Calculated properties

The (1 0 0) surface plane of Ag2ZnSiO4 (space group #82) (outermost layer O, subsurface O and Ag2ZnSi, from the bulk band edges) was studied in r2SCAN, where its conduction band minimum below the vacuum level equals 5.78 eV.

The (111) surface of Ba2NiRhO6 (space group Fm-3m) (ending in half a plane of Ni over BaO3, from the bulk band edges) was studied in r2SCAN+U, where its conduction band minimum below the vacuum level equals 4.35 eV.

Within HSE06, the (0 0 1) surface plane of Cu2Ga2TeSe3 (space group #5) (outermost layer Cu, subsurface Te, from the bulk band edges) is found to have a conduction band minimum below the vacuum level of 4.06 eV.

Within HSE06, the (11-20) surface plane of ordered Ba0.8Ca0.2Te (space group #166) (7.2 Å thick layer) is found to have a conduction band minimum below the vacuum level of 2.42 eV.

Within TM, a 2D slab of Po3Bi2 (parallel-stacked bilayer with Po directly above non-interfacial Po) is found to have a conduction band minimum below the vacuum level of 4.48 eV.

The (0 1 0) surface plane of C12H8Cl2FeN4 (space group #14) (outermost layer N, subsurface H, CH, N and C, from the bulk band edges) was studied in HSE06, where its conduction band minimum below the vacuum level equals 3.65 eV.

The (0 0 1) surface plane of SrCa2Te3 (space group #71) (13.6 Å thick layer) was studied in PBEsol, where its conduction band minimum below the vacuum level equals 3.18 eV.

Within r2SCAN, the (001) surface of Ca2NiRuO6 (space group C2/m) (ending in Ni over O, from the bulk band edges) is found to have a conduction band minimum below the vacuum level of 4.01 eV.

The (11-20) surface plane of NaLiCuF6 (space group #149) (5.0 Å thick layer) was studied in PBEsol, where its conduction band minimum below the vacuum level equals 7.32 eV.

The (0001) surface plane of Yb2O2(CN2) (space group #164) (outermost layer O, subsurface Yb, from the bulk band edges) was studied in r2SCAN, where its conduction band minimum below the vacuum level equals 5.84 eV.

Within HSE06, the (0 0 1) surface plane of GeBr2F10 (space group #14) (outermost layer half a plane of F, subsurface half a plane of F, Br, F, F, half a plane of F, F, Ge, F, half a plane of F and F, from the bulk band edges) is found to have a conduction band minimum below the vacuum level of 4.69 eV.

Within r2SCAN, the (1 0 3) surface plane of Ba3Lu2O6 (space group #139) (outermost layer Ba, subsurface 2 O, from the bulk band edges) is found to have a conduction band minimum below the vacuum level of 0.56 eV.